r2SCAN+rVV10 predicts that C10H8AgCuN5O8 in P-1 has a volume of the unit cell of 666.6 Å³ and a number of formula units Z of 2.
PET-MAD-S 1.6 (machine-learned potential) gives NbC in Immm a unit cell volume (Z = 2) of 45.57 Å³.
r²SCAN predicts that Si4N5 in C2/m has a volume of the unit cell of 1650 Å³, a number of formula units Z of 16 and a volume per atom of 11.46 Å³.
PET-OMAD-S (machine-learned potential) gives NbAg3 in Fm-3m a volume of the unit cell of 268.9 Å³ and a number of formula units Z of 4.
r²SCAN gives Zr3ReOsSi2 in I41md a unit-cell volume of 478.8 Å³, a number of atoms in the cell of 28 and a volume per atom of 17.10 Å³.
r²SCAN predicts that Sr3La5Al4Hf4O24 in R3 has a unit-cell volume (hexagonal axes) of 1474 Å³ and a number of formula units Z of 3.
AM05 gives FeIn in P4/mmm a unit cell volume (2 atoms) of 31.13 Å³ and a volume per atom of 15.57 Å³.
GGA-PBEsol gives CsRbSe in F-43m a volume of the unit cell (12 atoms) of 540.9 Å³.
DFT-LDA predicts that LaCu4Pd in F-43m has a unit cell volume (Z = 4) of 346.3 Å³ and a volume per atom of 14.43 Å³.
GGA-PBE predicts that Ca3Zn3B2N6 in I4mm has a unit cell volume of 365.3 Å³ and a number of formula units Z of 2.
GGA-PBE gives HfTa3Si4 in Pmm2 a unit cell volume of 132.1 Å³ and a number of atoms in the cell of 8.
MACE-MPA-0 (machine-learned potential) predicts that U2Ir2In in P4/mbm has a unit-cell volume (10 atoms) of 209.1 Å³.
r²SCAN predicts that Cd2Zn3S5 in C2 has a conventional cell volume of 433.9 Å³ and a number of atoms in the cell of 20.
r2SCAN+D3(BJ)-ATM predicts that LaCuO2 in P63/mmc has a cell volume V of 143.7 Å³, a number of atoms in the cell of 8 and a volume per atom of 17.96 Å³.
GGA-PBEsol predicts that KNaCd2Bi2 in P4mm has a unit cell volume of 185.8 Å³ and a number of formula units Z of 1.
r²SCAN predicts that L21 Pd2TiSn has a unit-cell volume of 265.9 Å³ and a number of formula units Z of 4.
r2SCAN+U predicts that Sr2FeRuO6 in Fm-3m has a volume of the conventional unit cell (40 atoms) of 484.4 Å³.
r2SCAN+rVV10 gives rock-salt ScO a conventional cell volume (Z = 4) of 87.04 Å³.
r2SCAN+rVV10 gives Lu2SnCl2 in P-3m1 a volume of the unit cell of 132.8 Å³, a number of atoms in the cell of 5 and a volume per atom of 26.56 Å³.
HSE predicts that W2SiP in P4mm has a volume of the conventional unit cell (Z = 1) of 55.13 Å³.
GGA-PBEsol predicts that InAl8 in I4/mmm has a unit cell volume (Z = 2) of 310.6 Å³.
PET-OMat-S (machine-learned potential) predicts that Li5PO in P4/mmm has a volume of the conventional unit cell of 78.20 Å³, a number of atoms in the cell of 7 and a volume per atom of 11.17 Å³.
PBE+U predicts that Ba8EuB6N12 in Pm-3m has a unit cell volume of 511.9 Å³ and a number of formula units Z of 1.
r²SCAN gives La2RhPd in Amm2 a cell volume V of 196.2 Å³ and a number of formula units Z of 2.